Simulation summary

Compound	Space group	System	Functional	Result
Dy5Ni2Sb	I4/mcm	-	DFT (r2SCAN)	plasma energy 2.1 eV; root mean square Fermi speed 0.23 ×10⁶ m/s; states of both spins at Fermi level 0.76 per eV per atom; electron phonon coupling lambda 0.72; transport electron phonon coupling 0.75; phonon energy below which half of the transport coupling lies 6.1 meV
tetragonal Hf2TiN3	I4/mmm	-	DFT (r2SCAN)	unscreened plasma energy of free electrons 7.02 eV; least unscreened plasma energy over polarisations 3.88 eV; lowest plasmon 3.22 eV; width of clear window above plasmon 0.00 eV; plasmonic quality −ε1/ε2 at 633 nm 1.8; sunlight absorbed by an opaque piece 23 %
orthorhombic Mg3MoN3	Cmcm	-	rSCAN	density of states within about 0.4 eV of the Fermi level 0.089 states/eV per atom
YZrCu2	P4/mmm	-	DFT (r2SCAN)	nearest neighbours (Zr–Cu) 2.78 Å; nearest neighbours (Y–Cu) 3.06 Å
cubic Sr4Ir6O19	I23	-	DFT (r2SCAN)	mean on site force constant (Sr) 79 N/m; mean on site force constant (Ir) 625 N/m; mean on site force constant (O) 210 N/m
face-centered cubic Al (100) on top of cubic Fe3O4 (100)	-	-	r2SCAN+rVV10	work of separation 2.23 J/m²; shortest distance across 1.77 Å; contact potential -0.542 eV
Ni3IrTe8	C2/m	-	r2SCAN+rVV10	energy of formation -0.3 eV/atom
monoclinic CaInO2Cl(100) surface	C2/m	film thickness 5.4 Å	DFT (r2SCAN)	surface electron affinity 4.8 eV